{"compound": "VNi2Pd6 intermetallic", "space_group": "C2/m", "method": "r2SCAN with spin–orbit coupling", "spin magnetization μ₀M [T]": 0.06}
{"compound": "ordered Mg0.5Cd0.5Te", "space_group": "Pmn21", "system": "vacancy on the cadmium sublattice", "method": "r2SCAN+rVV10 with HSE06 band edges", "ZPL energy for electron capture by the -1 charge state [eV]": 1.22, "relaxation energy for electron capture in charge state -1 [eV]": 0.33, "mean energy of the phonons coupled to electron capture by a center of charge -1 [meV]": 24, "lower-bound Huang-Rhys factor for capture of an electron by the defect with charge -1": 13.7, "classical CC-diagram barrier to nonradiative electron trapping by a defect of charge -1 [eV]": 0.60, "peak emission energy E_em for electron capture at charge -1 (if radiative) [eV]": 0.89}
{"compound": "GdPdIn2 intermetallic", "space_group": "Cmcm", "method": "r2SCAN meta-GGA", "electronic density of states at the Fermi level N(E_F) [per eV per atom]": 0.42}
{"compound": "zirconium molybdenum germanide ZrMoGe4", "space_group": "Cmmm", "method": "r2SCAN meta-GGA", "formation energy from the elements [eV atom⁻¹]": -0.18}
{"compound": "yttrium bismuth ruthenium oxide YBiRu2O7", "space_group": "Imma", "method": "r2SCAN meta-GGA", "paramagnetic Curie temperature θ_p [K]": -469}
{"compound": "beryllium magnesium zinc telluride BeMg2Zn2Te5", "space_group": "R3m", "system": "under uniaxial strain of +1.2% in the [1-100] direction", "method": "r2SCAN meta-GGA", "remark": "without LO-TO splitting", "maximum zone-center phonon frequency (no LO-TO splitting) [cm-1]": 467}
{"compound": "Fe2MnGa intermetallic", "space_group": "Fm-3m", "method": "BEEF-vdW", "m_spin(Fe) [μ_B]": 2.10, "m_spin(Mn) [μ_B]": 2.50}
{"compound": "Ca2InSbO6", "space_group": "P21/c", "method": "r2SCAN meta-GGA", "elastic stiffness constant C11 [GPa]": 248, "elastic stiffness constant C12 [GPa]": 115, "elastic stiffness constant C13 [GPa]": 99.3, "elastic stiffness constant C22 [GPa]": 284, "elastic stiffness constant C23 [GPa]": 102, "elastic stiffness constant C33 [GPa]": 257}
{"compound": "ScRh2Zn intermetallic", "space_group": "P4/mmm", "method": "r2SCAN meta-GGA", "volume per atom [Å³/atom]": 14.8}
{"compound": "scandium gold silicide ScAuSi", "space_group": "P-6m2", "system": "conduction electrons", "method": "r2SCAN with spin–orbit coupling", "remark": "The undoped crystal's own electrons and holes change the coefficient by 10 μV/K or more up to 10²¹ per cm³ at 300 K, up to 10²¹ at 600 K and up to 10²¹ at 900 K, and the second set's often at heavier doping and lower temperature too. Those values, of which some even have their sign reversed, hang on the overlap, and on giving electrons and holes the same relaxation time. r2SCAN can close a real gap. HSE06 gives these bands no gap", "peak τ-scaled power factor σS²/τ at room temperature [×10¹⁰ W/(m K² s)]": 3.9, "peak τ-scaled power factor σS²/τ at 600 K [×10¹⁰ W/(m K² s)]": 4.1, "peak τ-scaled power factor σS²/τ at 900 K [×10¹⁰ W/(m K² s)]": 1.6}
{"compound": "Hf2CrZn intermetallic", "space_group": "P4/mmm", "method": "r2SCAN meta-GGA", "Hf-projected spin moment magnitude from a calculation with spin-orbit coupling [μ_B]": 0.21, "Cr-projected spin moment magnitude from a calculation with spin-orbit coupling [μ_B]": 2.16, "net spin moment μ_S from a spin-orbit calculation [μB per formula unit]": 1.50}
{"compound": "Cd2Sn2SbP3", "space_group": "C2", "system": "119Sn Mössbauer spectrum", "method": "r2SCAN+rVV10", "isomer shift at Sn nuclei (CaSnO3 or SnO2 standard) [mm/s]": 1.72, "Sn quadrupole splitting [mm/s]": 0.17, "EFG tensor eigenvalue V_zz for Sn [×10²¹ V/m²]": -1.97, "asymmetry parameter η of the Sn EFG tensor": 0.67}